According to r²SCAN, La3RuAg (Pnma) has a mean Bader charge on lanthanum atoms of 1.08 e, a mean Bader charge on ruthenium atoms of -1.82 e and a mean Bader charge on silver atoms of -1.44 e. At the r²SCAN level, NbPdPt6 (Fmmm) shows a mean Bader charge on niobium atoms of 1.72 e, a mean Bader charge on palladium atoms of -0.03 e and a mean Bader charge on platinum atoms of -0.28 e.